Calculated properties

Ga4AlAs3Sb2 in R3m, -2.4% isotropic strain within the (10-10) plane by GGA-PBEsol => softest optical mode frequency at q = 0 (negative if unstable) 32.88 cm-1
LaZnSbO in P4/nmm, zirconium at the lanthanum position (Zr_La), under the most favorable growth conditions for the defect by r2SCAN with HSE06 band edges => defect formation energy at mid-gap 1.06 eV
Rb3Pb2Br3Cl4 in Imm2 by r2SCAN+rVV10 => density of states effective mass for electrons 1.1 m0, effective density of states in the conduction band at 300 K 2.9e+19 cm^-3, energy difference between the first and second conduction bands 0.22 eV, effective mass of a hole (m*h) 0.46 m0, valence-band density-of-states effective mass 1.0 m0, hole effective density of states (Nv) at 300 K 2.5e+19 cm^-3
Tl3Pu2Br8 in C2/m by r2SCAN+U => Tl 6s partial density of states at the Fermi level per eV per Tl atom 0.001, Tl 6p partial density of states at the Fermi level per eV per Tl atom 0.016, Pu 6d partial density of states at the Fermi level per eV per Pu atom 0.016, Pu 5f partial density of states at the Fermi level per eV per Pu atom 2.51, Br 4p partial density of states at the Fermi level per eV per Br atom 0.019
MgZn2(AsO4)2 in P21/c, oxygen monovacancy (V_O), at (0.28, 0.64, 0.46), Wyckoff 4e, for the growth condition that minimizes the defect's E_f by r2SCAN with HSE06 band edges (remark: further charges may be stable) => defect formation energy at mid-gap 1.06 eV
La4AuGa3 in Pmm2 by r²SCAN => interband imaginary permittivity ε″ at 3 eV 7.4, interband imaginary permittivity ε″ at 5 eV 8.5
NbPt12Sn3 in P4/mmm by r²SCAN => interband imaginary permittivity ε″ at 3 eV 22, interband imaginary permittivity ε″ at 5 eV 8.5
WO3 in Pbcm, holes by r2SCAN + SOC => Seebeck coefficient at 600 K and a carrier concentration of 1e+18 cm⁻³ 783 uV/K, Seebeck coefficient at 600 K and a carrier concentration of 1e+19 cm⁻³ 585 uV/K, Seebeck coefficient at 600 K and a carrier concentration of 1e+20 cm⁻³ 387 uV/K, Seebeck coefficient at 600 K and a carrier concentration of 1e+21 cm⁻³ 193 uV/K
CaYAgSe3 in Cmcm by r²SCAN => electron effective mass m* 0.81 m0
GeSi3O8 in P3221, Ge 3d core level, reference: germanium, in space group 227 by r²SCAN => binding energy relative to the valence band maximum 28.87 eV, core-level binding energy shift -0.49 eV, initial-state contribution to the core-level shift -2.17 eV, BE shift due to core-hole screening 1.68 eV
CaMgPF in P4/nmm by rev-vdW-DF2 (remark: doubtful) => harmonic mean of the directional hole effective masses 0.684 m0
CsMoSeO6 in P312, using the CsMoTeO6 cell parameters by GGA-PBEsol => average DOS within approximately ±0.2 eV of the Fermi level 0.181 states/eV per atom
La5Th3Ge6 in P1 by r²SCAN => density 7.64 g/cm3, cohesive energy (E_coh) 5.21 eV atom⁻¹, density of states at the Fermi energy 0.91 per eV per atom
CaAg2Zn3 in P6/mmm, (11-20)-oriented surface by r²SCAN => surface energy per unit area 1.0 J/m^2
Pd5Ga2 in Pnma by r²SCAN => bulk modulus 169 GPa
AcIn2PuTe4 in P2/m by r2SCAN+rVV10 => density of states effective mass for electrons 16 m0, effective density of states in the conduction band at 300 K 1.7e+21 cm^-3, gap to the next-higher conduction band in the same spin channel 0.00 eV, effective mass of a hole (m*h) 0.51 m0, valence-band density-of-states effective mass 0.51 m0, hole effective density of states (Nv) at 300 K 9.2e+18 cm^-3